1. CuMnI4 (space group I-4): r2SCAN+U+rVV10 Cu spin moment magnitude (with SOC) 0.23 Bohr magnetons, Mn spin moment magnitude (with SOC) 4.45 Bohr magnetons, total spin moment (SOC included) 4.13 μB per formula unit
2. Li4SnRuO6 (space group C2): r²SCAN Ru spin moment magnitude (with SOC) 1.14 Bohr magnetons, total spin moment (SOC included) 1.99 μB per formula unit
3. ScHfCoRu (space group F-43m): r²SCAN Co spin moment magnitude (with SOC) 1.22 Bohr magnetons
4. Ag4Mn3Te8 (space group R-3m): r2SCAN+rVV10 Mn spin moment magnitude (with SOC) 3.96 Bohr magnetons, total spin moment (SOC included) 10.80 μB per formula unit
5. TiWO4 (space group Cmmm): r2SCAN+U W spin moment magnitude (with SOC) 0.85 Bohr magnetons
6. Tl6MnTaS8 (space group P-43m): r2SCAN+rVV10 Mn spin moment magnitude (with SOC) 1.89 Bohr magnetons, total spin moment (SOC included) 1.99 μB per formula unit
7. Mg4HfAg5 (space group P4/mmm): r²SCAN Hf spin moment magnitude (with SOC) 0.36 Bohr magnetons, total spin moment (SOC included) 0.57 μB per formula unit
8. TlFeCrS3 (space group P21/m): r²SCAN Fe spin moment magnitude (with SOC) 3.19 Bohr magnetons, Cr spin moment magnitude (with SOC) 2.67 Bohr magnetons, S spin moment magnitude (with SOC) 0.14 Bohr magnetons, total spin moment (SOC included) 1.00 μB per formula unit
9. CuHgZnF6 (space group C2/c): r2SCAN+U Cu spin moment magnitude (with SOC) 0.80 Bohr magnetons, total spin moment (SOC included) 1.00 μB per formula unit
10. Cu3Cr8SnS16 (space group R3m): r²SCAN Cu spin moment magnitude (with SOC) 0.12 Bohr magnetons, Cr spin moment magnitude (with SOC) 2.73 Bohr magnetons, total spin moment (SOC included) 22.94 μB per formula unit
11. Zr6FeAu2 (space group P-62m): r²SCAN Fe spin moment magnitude (with SOC) 0.86 Bohr magnetons, total spin moment (SOC included) 0.03 μB per formula unit
12. NiSbO(PO4)2 (space group Pnma): r2SCAN+U Ni spin moment magnitude (with SOC) 1.11 Bohr magnetons